FeSn₂B₂O₆ [C2/m, monoclinic] | r2SCAN+U+rVV10 | mean on-site interatomic force constant (IFC) for Fe 156 N/m | mean on-site interatomic force constant (IFC) for Sn 151 N/m | mean on-site interatomic force constant (IFC) for B 593 N/m | mean on-site interatomic force constant (IFC) for O 299 N/m